First-principles data

formula & space group & system & method & remark & result & experiment \\
\hline
trichromium tetroxide & I4$_{1}$/amd & - & r2SCAN+U & - & electric field gradient V$_{zz}$ at O -1.33 ×10²¹ V/m²; η of the EFG at O 0.06; unsigned quadrupole coupling constant (QCC) of O 0.821 MHz; highest NQR transition frequency for O 0.246 MHz & - \\
ordered Cd$_{0.5}$Zn$_{0.5}$Se & R3m & small hole polaron & r2SCAN+rVV10 & no self-trapped carrier was found & polaron stabilization energy 0.00 eV & - \\
ordered Mg$_{0.5}$Zn$_{0.5}$Te & Pmn2$_{1}$ & - & r2SCAN+rVV10 & - & bulk modulus B 44 GPa & - \\
NaZnMoF$_{6}$ & P$\bar{3}$1c & - & HSE06 & - & calculated minimum direct band gap 4.23 eV & - \\
3R-MoS2 & R3m & Ta on Mo's site, in the growth that favours it most & r2SCAN+rVV10 with HSE06 band edges & - & ΔE$_{f}$(q = 0) with the Fermi energy at the VBM 0.17 eV; ΔE$_{f}$(q = -1) with the Fermi energy at the VBM 0.25 eV & - \\
TaPtGa & F-43m & - & r2SCAN & - & modulus of elasticity in shear 78.7 GPa; Young's modulus 208 GPa; Poisson's ratio 0.32; density 13.6 g/cc; bulk modulus B 194 GPa; universal anisotropy index A^U 0.58 & - \\
CaPd$_{2}$Al$_{2}$ & I4/mmm & - & r2SCAN & - & R(450 nm) 61 %; R(550 nm) 70 %; R(633 nm) 77 %; R(650 nm) 77 % & - \\
ordered In$_{0.5}$Al$_{0.5}$As$_{0.75}$P$_{0.25}$ & Amm2 & - & PET-OMAD-S (machine-learned potential) & - & cell volume per atom 24.7 Å³/atom & - \\
RbMgMnCl$_{6}$ & C2 & - & HSEsol & - & largest on-site spin moment 3.846 μ_B & - \\
zinc-blende GaP & F-43m & on the r2SCAN structure & HSE06 & on the structure from r²SCAN & electronic contribution to the dielectric constant 8.88 & electronic permittivity = 9.1 (cubic) \\
magnesium monosulfide & R3m & positive charge carriers (holes) & HSE06 + SOC & - & Seebeck coefficient at 600 K and a carrier concentration of 1e+18 cm⁻³ 730 uV/K; Seebeck coefficient at 600 K and a carrier concentration of 1e+19 cm⁻³ 532 uV/K; Seebeck coefficient at 600 K and a carrier concentration of 1e+20 cm⁻³ 340 uV/K; Seebeck coefficient at 600 K and a carrier concentration of 1e+21 cm⁻³ 173 uV/K & - \\
Cu$_{3}$Ga$_{2}$ & P$\bar{3}$m1 & - & r2SCAN & - & density 7.840 g/cc; mean nearest-neighbour (NN) spacing 2.454 angstrom; lattice parameter a 4.052 angstrom; unit-cell parameter c 4.918 angstrom; average distance from the Cu site to its first coordination shell 2.569 angstrom & - \\